First-principles data

| Crystal | Space group | System | Functional | Density of states within about 0.4 eV of the Fermi level [states/eV per atom] | Spin polarisation near the Fermi level [%] | Net spin moment of the cell [μB] | Largest spin moment on one atom [μB] |
|---|---|---|---|---|---|---|---|
| Sr2NiSi3 | #25 | substitutional Fe on the Ni site (Fe_{Ni}), on 1 of 4 sublattice sites | HSE06 | 0.252 | -0.67 | 2.991 | 2.970 |